Within r2SCAN, Hf$_2$ZrSn (P4/mmm, tetragonal) is found to have a unit cell volume of 87.16 Å³ and a number of atoms in the cell of 4.
Within rev-vdW-DF2, Ge2SSe (Pmc21) is found to have a cell volume V of 177.4 Å³ and a number of formula units Z of 2.
Within TM, HfZr$_3$N (Pm$\bar{3}$m, cubic) is found to have a cell volume of 93.15 Å³ and a number of atoms in the cell of 5.
BiIn31N32 (Pm-3m) was studied in r2SCANh, where its unit-cell volume equals 807.0 Å³ and its number of atoms in the cell equals 64.